Simulation summary

crystal, space group, functional, remark, total magnetic moment [μB per formula unit]
cubic CsY(SeO3)2, Pa-3, DFT (r2SCAN), -, 0.00
Cu2OsBr6, R-3, r2SCAN+rVV10, -, 0.00
cubic Ca6In2NS, Fm-3m, r2SCAN+rVV10, -, 0.00
monoclinic Ga2Te, C2/m, r2SCAN+rVV10, -, 0.00
rhombohedral CeAg3Te3, R-3, r2SCAN+rVV10, -, 1.00
orthorhombic Eu2Rh3Sn5, Cmc21, PBE+U, another spin order may be lower, 14.2
L10 iron platinum, -, OFR2, in its own antiferromagnetic order, 0.00
tetragonal MgInAlTe4, I-4, r2SCAN+rVV10, -, 0.00
Ti2VAl, Fm-3m, DFT (r2SCAN), -, 1.77
rhombohedral CoCu, R-3m, HISS, other calculations of this phase find no net moment, 1.80
monoclinic Hf2VS4Te2, C2/m, PBEsol+SOC, another spin order may be lower, 1.57
cubic Mn2Fe21B6, Fm-3m, DFT (r2SCAN), the magnetic order is undecided, 42.16
FeMo(BO3)2, R-3, r2SCAN+U, -, 2.0
rhombohedral In2Te2S, R3m, r2SCAN+rVV10, -, 0.00
LaAu, Pnma, DFT (r2SCAN), -, 0.00
rhombohedral USn, R-3m, optB86b-vdW, another spin order may be lower, 2.11
FeRuRh10, C2/m, DFT (r2SCAN), not the ground state, 4.15
rhombohedral CuSi4P3, R3m, DFT (r2SCAN), -, 0.00
rhombohedral Bi2InS4, R-3m, r2SCAN+rVV10, -, 0.00
orthorhombic Ni4ZnO5, Immm, DFT (PBEsol), other calculations of this phase find no net moment, 5.60
tetragonal TiMn3Al2Ge2, P-4m2, DFT (r2SCAN), -, 0.00
Y5CoAg4, P4/mmm, DFT (r2SCAN), -, 0.00
orthorhombic BeGa2O4, Pnma, r2SCAN+U, -, 0.00
monoclinic iodosyl sulfate (SI2O6), C2/c, r2SCAN+rVV10, -, 0.00
LiMn2Rh3, P4/mmm, optB88-vdW, another spin order may be lower, 7.10
rhombohedral manganese selenophosphate (MnPSe3), R-3, DFT (r2SCAN), in its own antiferromagnetic order, 0.00
orthorhombic NiPt3Si, Pmma, DFT (r2SCAN), the magnetic order is undecided, 0.29
Heusler MnPd2Sb, Fm-3m, DFT (PBE), -, 4.34
elpasolite Cs2NaAmCl6, -, r2SCAN+rVV10, -, 6.0
monoclinic Na4NiPtP4, C2/m, DFT (r2SCAN), -, 0.00
tetragonal barium sulphate (BaSO4), I41/amd, DFT (PBE), -, 0.00
tetragonal Li2(BF4)F, I41/amd, DFT (PBE), -, 0.00